DFT results

rev-vdW-DF2 run on 1T-TiSSe finished: volume of the unit cell = 60.52 Å³, number of atoms in the cell = 3
PET-MAD-S 1.6 (machine-learned potential) run on zircon-type yttrium orthovanadate finished: volume of the unit cell = 320.2 Å³, number of formula units Z = 4